Computed values

Q: What does r2SCAN, harmonic give for Hf$_{3}$TiO$_{8}$ in P-1, #2?
A: The top of the phonon spectrum by r2SCAN is 816 cm⁻¹, the lowest phonon among the waves that double the cell (negative if imaginary) by r2SCAN is 46 cm⁻¹, the ratio of the lowest phonon gap's upper edge to its lower (1 if there is no gap) by r2SCAN is 1 and the harmonic heat capacity per volume at 298 K by r2SCAN is 2.78 MJ/(m³·K).

Q: What does r2SCAN, harmonic give for Ca$_{2}$Pt$_{8}$Si in Amm2, #38?
A: The top of the phonon spectrum by r2SCAN is 485 cm⁻¹, the lowest phonon among the waves that double the cell (negative if imaginary) by r2SCAN is 10 cm⁻¹, the ratio of the lowest phonon gap's upper edge to its lower (1 if there is no gap) by r2SCAN is 1.1, the root-mean-square displacement of Pt along one axis at 0 K by r2SCAN is 0.03131 Å, the mean force constant of Pt by r2SCAN is 187 N/m and the root-mean-square displacement of Pt along one axis at 298 K by r2SCAN is 0.08 Å.